DFT results

- Ir2 Mg1 Zn1 (space group No. 12): DFT-r2SCAN plasma frequency 5.29 eV, rms Fermi velocity 6.58 ×10⁵ m/s, resistivity times mean free path 11.8 ×10⁻¹⁶ Ω m², lowest plasma frequency 4.16 eV, highest plasma frequency 5.99 eV, resistivity times mean free path along best axis 9.55 ×10⁻¹⁶ Ω m²
- Zn5S4Te (space group R3m), at 3 GPa: DFT-r2SCAN volume 20.4 Å³/atom
- Ag6HfF12 (space group R-3): DFT-r2SCAN mean Bader basin volume (Ag) 18.4 Å³, mean Bader basin volume (Hf) 9.7 Å³, mean Bader basin volume (F) 14.1 Å³
- Mn2(TeO3)Br2 (space group P21/m): r2SCAN+U+rVV10 mean Bader charge (Mn) 1.49 e, mean Bader charge (O) -1.31 e, mean Bader charge (Te) 2.32 e, mean Bader charge (Br) -0.69 e